Simulation summary

Within DFT (r2SCAN), TaWAs2 (Pmm2) is found to have a unit cell volume of 66.93 Å³ and a number of atoms in the cell of 4.